DFT results

Calculations on conduction-band electrons in MgCdTe<sub>2</sub> in R3m with HSE06 + SOC yield a Seebeck coefficient at 900 K (doping 1e+18 per cm³) of -392 μV/K, a Seebeck coefficient at 900 K (doping 1e+19 per cm³) of -204 μV/K and a Seebeck coefficient at 900 K (doping 1e+20 per cm³) of -74 μV/K. Calculations on electrons in orthorhombic BaSi2 in Pnma with HSE06 + SOC yield a Seebeck coefficient at 900 K (doping 1e+18 per cm³) of -722 μV/K, a Seebeck coefficient at 900 K (doping 1e+19 per cm³) of -534 μV/K, a Seebeck coefficient at 900 K (doping 1e+20 per cm³) of -339 μV/K and a Seebeck coefficient at 900 K (doping 1e+21 per cm³) of -158 μV/K. With r²SCAN + SOC, we obtain for conduction-band electrons in palladium phosphide sulfide in Pbcn (remark: The undoped crystal's own electrons and holes change the coefficient by 10 μV/K or more up to 10¹⁸ per cm³ at 900 K, and the second set's often at heavier doping and lower temperature too. Those values hang on the gap, and on giving electrons and holes the same relaxation time. r2SCAN usually makes a gap too narrow. HSE06 gives these bands a gap of 1.80 eV) a Seebeck coefficient at 900 K (doping 1e+18 per cm³) of -456 μV/K, a Seebeck coefficient at 900 K (doping 1e+19 per cm³) of -516 μV/K, a Seebeck coefficient at 900 K (doping 1e+20 per cm³) of -328 μV/K and a Seebeck coefficient at 900 K (doping 1e+21 per cm³) of -144 μV/K. Calculations on hole-type charge carriers in Ba<sub>2</sub>PdF<sub>6</sub> in Cmce with r²SCAN + SOC (remark: The holes are so heavy that they may hop rather than move in bands, which the calculation assumes) yield a Seebeck coefficient at 900 K (doping 1e+18 per cm³) of 819 μV/K, a Seebeck coefficient at 900 K (doping 1e+19 per cm³) of 621 μV/K, a Seebeck coefficient at 900 K (doping 1e+20 per cm³) of 422 μV/K and a Seebeck coefficient at 900 K (doping 1e+21 per cm³) of 218 μV/K. With HSE06 + SOC, we obtain for electrons in InBi in P4/nmm a Seebeck coefficient at 900 K (doping 1e+18 per cm³) of 43 μV/K, a Seebeck coefficient at 900 K (doping 1e+19 per cm³) of 42 μV/K, a Seebeck coefficient at 900 K (doping 1e+20 per cm³) of 31 μV/K and a Seebeck coefficient at 900 K (doping 1e+21 per cm³) of -66 μV/K. Calculations on conduction-band electrons in potassium orthonitrate in Pnma with HSE06 + SOC yield a Seebeck coefficient at 900 K (doping 1e+18 per cm³) of -563 μV/K, a Seebeck coefficient at 900 K (doping 1e+19 per cm³) of -366 μV/K and a Seebeck coefficient at 900 K (doping 1e+20 per cm³) of -180 μV/K. Calculations on holes in SrCa2SbN in P4/mmm with HSE06 + SOC yield a Seebeck coefficient at 900 K (doping 1e+18 per cm³) of 492 μV/K, a Seebeck coefficient at 900 K (doping 1e+19 per cm³) of 340 μV/K, a Seebeck coefficient at 900 K (doping 1e+20 per cm³) of 165 μV/K and a Seebeck coefficient at 900 K (doping 1e+21 per cm³) of 74 μV/K. With HSE06 + SOC, we obtain for conduction-band electrons in sodium sulfide in Pnma a Seebeck coefficient at 900 K (doping 1e+18 per cm³) of -472 μV/K, a Seebeck coefficient at 900 K (doping 1e+19 per cm³) of -277 μV/K and a Seebeck coefficient at 900 K (doping 1e+20 per cm³) of -110 μV/K. With DFT-HSE06, we obtain for conduction-band electrons in praseodymium oxyiodide in P4/nmm a Seebeck coefficient at 900 K (doping 1e+18 per cm³) of -787 μV/K, a Seebeck coefficient at 900 K (doping 1e+19 per cm³) of -588 μV/K, a Seebeck coefficient at 900 K (doping 1e+20 per cm³) of -390 μV/K and a Seebeck coefficient at 900 K (doping 1e+21 per cm³) of -193 μV/K. Calculations on hole-type charge carriers in hafnium selenite in P2<sub>1</sub>/c with r²SCAN + SOC yield a Seebeck coefficient at 900 K (doping 1e+18 per cm³) of 841 μV/K, a Seebeck coefficient at 900 K (doping 1e+19 per cm³) of 643 μV/K, a Seebeck coefficient at 900 K (doping 1e+20 per cm³) of 445 μV/K and a Seebeck coefficient at 900 K (doping 1e+21 per cm³) of 248 μV/K. With r²SCAN + SOC, we obtain for hole-type charge carriers in CaSn(BO<sub>3</sub>)<sub>2</sub> in R-3 a Seebeck coefficient at 900 K (doping 1e+18 per cm³) of 870 μV/K, a Seebeck coefficient at 900 K (doping 1e+19 per cm³) of 671 μV/K, a Seebeck coefficient at 900 K (doping 1e+20 per cm³) of 473 μV/K and a Seebeck coefficient at 900 K (doping 1e+21 per cm³) of 275 μV/K. Calculations on conduction-band electrons in double perovskite Sr<sub>2</sub>InTaO<sub>6</sub> with r²SCAN + SOC yield a Seebeck coefficient at 900 K (doping 1e+18 per cm³) of -724 μV/K, a Seebeck coefficient at 900 K (doping 1e+19 per cm³) of -526 μV/K, a Seebeck coefficient at 900 K (doping 1e+20 per cm³) of -330 μV/K and a Seebeck coefficient at 900 K (doping 1e+21 per cm³) of -151 μV/K. With r²SCAN + SOC, we obtain for electrons in GaZr2(PO4)3 in R-3c (remark: The electrons are so heavy that they may hop rather than move in bands, which the calculation assumes) a Seebeck coefficient at 900 K (doping 1e+18 per cm³) of -840 μV/K, a Seebeck coefficient at 900 K (doping 1e+19 per cm³) of -642 μV/K, a Seebeck coefficient at 900 K (doping 1e+20 per cm³) of -444 μV/K and a Seebeck coefficient at 900 K (doping 1e+21 per cm³) of -247 μV/K. Calculations on conduction-band electrons in Aurivillius-phase barium bismuth tantalate in I4/mmm with r²SCAN + SOC yield a Seebeck coefficient at 900 K (doping 1e+18 per cm³) of -673 μV/K, a Seebeck coefficient at 900 K (doping 1e+19 per cm³) of -475 μV/K, a Seebeck coefficient at 900 K (doping 1e+20 per cm³) of -278 μV/K and a Seebeck coefficient at 900 K (doping 1e+21 per cm³) of -99 μV/K. With HSE06 + SOC, we obtain for hole-type charge carriers in SrCaGaGeN in P2<sub>1</sub>/m a Seebeck coefficient at 900 K (doping 1e+18 per cm³) of 199 μV/K, a Seebeck coefficient at 900 K (doping 1e+19 per cm³) of 294 μV/K, a Seebeck coefficient at 900 K (doping 1e+20 per cm³) of 187 μV/K and a Seebeck coefficient at 900 K (doping 1e+21 per cm³) of 54 μV/K. With HSE06 + SOC, we obtain for conduction-band electrons in SrCuSb in P6<sub>3</sub>/mmc a Seebeck coefficient at 900 K (doping 1e+18 per cm³) of 53 μV/K, a Seebeck coefficient at 900 K (doping 1e+19 per cm³) of -1 μV/K, a Seebeck coefficient at 900 K (doping 1e+20 per cm³) of -298 μV/K and a Seebeck coefficient at 900 K (doping 1e+21 per cm³) of -193 μV/K. With HSE06 + SOC, we obtain for holes in chalcopyrite AgAlSe2 in I-42d a Seebeck coefficient at 900 K (doping 1e+18 per cm³) of 766 μV/K, a Seebeck coefficient at 900 K (doping 1e+19 per cm³) of 568 μV/K, a Seebeck coefficient at 900 K (doping 1e+20 per cm³) of 372 μV/K and a Seebeck coefficient at 900 K (doping 1e+21 per cm³) of 186 μV/K. With HSE06 + SOC, we obtain for hole-type charge carriers in B1 scandium nitride a Seebeck coefficient at 900 K (doping 1e+18 per cm³) of 472 μV/K, a Seebeck coefficient at 900 K (doping 1e+19 per cm³) of 438 μV/K, a Seebeck coefficient at 900 K (doping 1e+20 per cm³) of 248 μV/K and a Seebeck coefficient at 900 K (doping 1e+21 per cm³) of 92 μV/K. Calculations on electrons in ZnSnO2 in C2/m with r²SCAN + SOC yield a Seebeck coefficient at 900 K (doping 1e+18 per cm³) of -627 μV/K, a Seebeck coefficient at 900 K (doping 1e+19 per cm³) of -429 μV/K, a Seebeck coefficient at 900 K (doping 1e+20 per cm³) of -237 μV/K and a Seebeck coefficient at 900 K (doping 1e+21 per cm³) of -85 μV/K. Calculations on hole-type charge carriers in Y<sub>2</sub>GeO<sub>4</sub>(CO<sub>3</sub>) in P-1 with HSE06 + SOC (remark: The holes are so heavy that they may hop rather than move in bands, which the calculation assumes) yield a Seebeck coefficient at 900 K (doping 1e+18 per cm³) of 791 μV/K, a Seebeck coefficient at 900 K (doping 1e+19 per cm³) of 592 μV/K, a Seebeck coefficient at 900 K (doping 1e+20 per cm³) of 393 μV/K and a Seebeck coefficient at 900 K (doping 1e+21 per cm³) of 189 μV/K. Calculations on hole-type charge carriers in CsNa<sub>3</sub>Li<sub>12</sub>Ge<sub>4</sub>O<sub>16</sub> in I4/m with r²SCAN + SOC yield a Seebeck coefficient at 900 K (doping 1e+18 per cm³) of 808 μV/K, a Seebeck coefficient at 900 K (doping 1e+19 per cm³) of 610 μV/K, a Seebeck coefficient at 900 K (doping 1e+20 per cm³) of 412 μV/K and a Seebeck coefficient at 900 K (doping 1e+21 per cm³) of 216 μV/K. Calculations on hole-type charge carriers in Si<sub>2</sub>(CN<sub>2</sub>)N<sub>2</sub> in Aea2 with HSE06 + SOC yield a Seebeck coefficient at 900 K (doping 1e+18 per cm³) of 854 μV/K, a Seebeck coefficient at 900 K (doping 1e+19 per cm³) of 656 μV/K, a Seebeck coefficient at 900 K (doping 1e+20 per cm³) of 458 μV/K and a Seebeck coefficient at 900 K (doping 1e+21 per cm³) of 262 μV/K. With r²SCAN + SOC, we obtain for electrons in ZnGa2Te3S in P1 a Seebeck coefficient at 900 K (doping 1e+18 per cm³) of -512 μV/K, a Seebeck coefficient at 900 K (doping 1e+19 per cm³) of -322 μV/K, a Seebeck coefficient at 900 K (doping 1e+20 per cm³) of -180 μV/K and a Seebeck coefficient at 900 K (doping 1e+21 per cm³) of -96 μV/K. With r²SCAN + SOC, we obtain for holes in KSn(SO4)F in P-1 a Seebeck coefficient at 900 K (doping 1e+18 per cm³) of 696 μV/K, a Seebeck coefficient at 900 K (doping 1e+19 per cm³) of 498 μV/K, a Seebeck coefficient at 900 K (doping 1e+20 per cm³) of 302 μV/K and a Seebeck coefficient at 900 K (doping 1e+21 per cm³) of 120 μV/K.